Simulation summary

- AuInPd in F-43m: DFT-PBE volume of the unit cell 259.5 Å³, number of formula units Z 4
- As2La6SSe3 in C2: HSEsol unit cell volume (24 atoms) 656.1 Å³
- Co2PbV in Fm-3m: DFT (LDA) volume of the conventional unit cell 212.0 Å³, number of atoms in the cell 16, volume per atom 13.25 Å³
- NbSr in Pbcm: DFT-r2SCAN conventional cell volume (80 atoms) 2886 Å³, volume per atom 36.08 Å³
- osmium diselenide (OsSe2) in Pa-3: r2SCAN+rVV10 volume of the conventional unit cell 211.4 Å³, number of atoms in the cell 12
- Ru in Fm-3m: DFT-PBE cell volume V 55.28 Å³, number of atoms in the cell 4
- rutile-type ZrO2 in P42/mnm: DFT-PBE unit cell volume 77.86 Å³, number of atoms in the cell 6
- Mo3NaSe3 in P63/m: HSEsol unit cell volume 287.7 Å³, number of atoms in the cell 14
- GeO3Ti in R-3: MACE-MPA-0 (machine-learned potential) conventional cell volume (hexagonal axes, Z = 6) 440.1 Å³, volume per atom 14.67 Å³
- AuPtTi2 in P4/mmm: DFT-r2SCAN volume of the unit cell (Z = 1) 64.40 Å³, volume per atom 16.10 Å³
- Ti2TaMoSi4 in Pmm2: DFT (LDA) cell volume V (Z = 1) 115.9 Å³
- P3Sr in C2/m: MACE-MPA-0 (machine-learned potential) unit cell volume (16 atoms) 367.9 Å³